Calculations on a random substitutional alloy of Ni0.125Zn0.875TiO3 [R-3, No. 148] with r²SCAN+U yield a mean sizes of spin moments in atomic spheres (Ni) of 1.70 μB.
Calculations on a random substitutional alloy of V1.875Ru0.125O5 [Pmmn, No. 59] with r²SCAN+rVV10 yield a mean sizes of spin moments in atomic spheres (Ru) of 0.35 μB.
Calculations on a random substitutional alloy of LaTi0.5Co0.5O3 [Pnma, No. 62] with r²SCAN+U yield a mean sizes of spin moments in atomic spheres (Co) of 2.55 μB.
Calculations on a random substitutional alloy of Sr2Cr0.75Al0.25TaO6 [Fm-3m, No. 225] with r²SCAN+U (remark: The cell didn't keep the structure that is given, since the atoms of one kind of site moved 0.18 Å together, so its values are those of a distorted form) yield a mean sizes of spin moments in atomic spheres (Cr) of 2.37 μB.